Simulation summary

Crystal & Symmetry & Theory & Result \\
\hline
PVSe₄ & P-6m2, hexagonal & PBE+D3(BJ) & unit cell volume (Z = 1) 119.5 Å³ \\
AuKRbP & P2₁/m, monoclinic & GGA-PBEsol & unit cell volume (Z = 2) 230.1 Å³ \\
OsWB₄ & Pmmn, orthorhombic & r²SCAN & unit cell volume (Z = 2) 110.4 Å³ \\
In2Ga2SSe3 & Pm & HSE06+D3(BJ) & unit cell volume 200.2 Å³; number of formula units Z 1 \\
Y₄BS₃ & Cmmm, orthorhombic & r²SCAN & unit cell volume (16 atoms) 335.5 Å³ \\
AlGaCu₂S₄ & I-4, tetragonal & HSE & unit cell volume (16 atoms) 301.0 Å³; volume per atom 18.81 Å³ \\
Ir₃Ni & P4/mmm, tetragonal & r²SCAN & unit cell volume 53.28 Å³; number of formula units Z 1 \\
Co2FeSi & Fm-3m & r²SCAN & unit cell volume (Z = 4) 175.6 Å³ \\
AgGe3S8F48 & C2/m & r2SCAN+rVV10 & unit cell volume (Z = 2) 1682 Å³; volume per atom 14.02 Å³ \\
InAgZr₆ & Pm-3, cubic & r2SCAN+D3(BJ)-ATM & unit cell volume 172.5 Å³; number of formula units Z 1; volume per atom 21.56 Å³ \\
WTa₂C₃ & C2/m, monoclinic & GGA-PBEsol & unit cell volume 256.7 Å³; number of formula units Z 4 \\
PtCo₄PdCu₂ & P4/mmm, tetragonal & r²SCAN & unit cell volume (8 atoms) 98.35 Å³; volume per atom 12.29 Å³ \\
Zr2Ti3 & R-3m & PET-OMat-S (machine-learned potential) & unit cell volume (hexagonal axes) 291.4 Å³; number of atoms in the cell 15 \\
CuNi & P-6m2, hexagonal & GGA-PBE & unit cell volume (Z = 1) 22.64 Å³; volume per atom 11.32 Å³ \\
SbAlO₃ & R3m, rhombohedral & GGA-PBEsol & unit cell volume (hexagonal axes) 168.3 Å³; number of atoms in the cell 15 \\
MoAl4 & I4/m & GGA-PBEsol & unit cell volume (Z = 2) 150.8 Å³ \\
vanadium(III) fluoride & Pm-3m, cubic & r²SCAN & unit cell volume (4 atoms) 57.11 Å³; volume per atom 14.28 Å³ \\
ordered AlP₀.₂₅As₀.₇₅ & C2/m, monoclinic & HSE & unit cell volume (16 atoms) 280.7 Å³ \\
SrPTe3 & P21/c & r2SCAN+rVV10 & unit cell volume (20 atoms) 656.0 Å³ \\
Pb₂SbBr & R-3m, rhombohedral & PET-OMAD-S (machine-learned potential) & unit cell volume (hexagonal axes, 12 atoms) 388.7 Å³ \\
Bi₂FeZr₆ & P-62m, hexagonal & MACE-MPA-0 (machine-learned potential) & unit cell volume (Z = 1) 199.9 Å³ \\
PdCu₅TiY & Pmm2, orthorhombic & HSE & unit cell volume (8 atoms) 120.6 Å³; volume per atom 15.08 Å³ \\
Ti₂Na₂Sb₂O & I4/mmm, tetragonal & optB88-vdW & unit cell volume (Z = 2) 284.6 Å³ \\
Ba₂SiOSe₃ & P2₁/m, monoclinic & HSE & unit cell volume (Z = 2) 431.3 Å³; volume per atom 30.81 Å³ \\